Simulation summary

Formula, Space group, Case, Theory, Result, expt.
Cs2SnCl4Br2, I4/mmm, "Te substituting for Cl, 1 in 16", DFT-HSE06, a-axis lattice constant 7.783 Å; c-axis lattice parameter 10.70 Å; mean dopant–nearest-neighbour distance 2.779 Å; volume change per atom 1.831 %, -
Sr2Si5N8, Pmn21, -, SCAN, a-axis lattice constant 5.695 Å; length of lattice vector b 6.821 Å; c-axis lattice parameter 9.311 Å, -
Ca6Cd2N, Fm-3m, +1% biaxial strain in the (111) plane, DFT-r2SCAN, a-axis lattice constant 10.15 Å; density 3.045 g/cc; average nearest-neighbor distance ⟨dNN⟩ 2.667 Å; min. Ca–1NN distance 2.408 Å; maximum first-shell bond length around calcium 2.408 Å; strain perpendicular to the (111) plane -0.509 %, -
zincblende silicon carbide, -, -, DFT-r2SCAN, a-axis lattice constant 4.355 Å; density 3.224 g/cc; average nearest-neighbor distance ⟨dNN⟩ 1.886 Å; mean separation ⟨d⟩ between silicon and its 4 closest neighbors 1.886 Å, "a = 4.358 Å (β), density 3.217 g/cm³ (β, zincblende, x-ray)"